bixbyite indium sesquioxide (Ia-3), nearest-neighbor Zn_In–Zr_In pair
functional: HSE
binding energy for Zn_In^{×} + Zr_In^{•} ⇌ (Zn_In–Zr_In)^{•} (energy cost of separating the pair): 0.18 eV
binding energy for Zn_In′ + Zr_In^{•} ⇌ (Zn_In–Zr_In)^{×} (energy cost of separating the pair): 0.48 eV

NaLiMgSiTe4 (Pc)
functional: the study of doping limits (r2SCAN, against HSE06's band edges)
Fermi-level limit for hole doping, measured upward from the top of the valence band: 0.72 eV
E_CBM − E_pin for n-type doping: 1.25 eV
min(n-type doping limit below CBM, p-type doping limit above VBM): 0.72 eV

CrNb4S8 (P6_3/mmc), isolated Ta impurity
functional: r²SCAN
remark: it replaces Nb
enthalpy of solution at saturation: -0.04 eV
ΔV on adding the solute: 0.1 Å³ per solute atom

NaBaIrH6 (F-43m)
functional: r²SCAN
slope of E_g versus pressure: 18.1 meV/GPa
calculated change in band gap per unit volumetric strain: -0.66 eV
calculated derivative of the smallest direct gap with respect to ln V: -0.74 eV
bulk modulus: 36.5 GPa

interface between W(110) and LiYF4(112) (scheelite structure)
functional: r2SCAN+rVV10 with HSE06 band edges
E_c − E_F at the interface: 3.83 eV

antiperovskite SrPt3P
functional: r²SCAN
CIE L*: 79
colour parameter a*: -3
C* value in CIELAB color space: 4

Föppl-structure dilithium peroxide, S_O defect
functional: r2SCAN with HSE06 band edges
remark: further charges may be stable
number of unpaired electrons in the +2 charge state: 0.00
number of unpaired electrons in the +1 charge state: 1
number of unpaired electrons in the 0 charge state: 0.00

CuNi4InSe8 (F-43m)
functional: r²SCAN
bulk elastic modulus: 81 GPa

MnCoPtGa (F-43m), (110) surface plane, 4.2 Å thick film
functional: GGA-PBEsol
electronic DOS in a window of about ±0.2 eV centered on the Fermi energy: 0.768 states/eV per atom
degree of spin polarisation around E_F: -25.66 %
maximum spin magnetic moment on a single atom: 3.687 μB

La2Ni4InSb3 (P-4m2)
functional: r²SCAN
ε′(633 nm): 2.2
imaginary permittivity ε″ at 633 nm: 16

MgRu (P4_1)
functional: r²SCAN
remark: the magnetic order is undecided
magnetization M: 0.0 μB/atom

ScGe2 (Cmcm), +1% biaxial strain in the (001) plane
functional: GGA-PBEsol
lowest optical phonon frequency at Γ (imaginary shown as negative): 84.01 cm^-1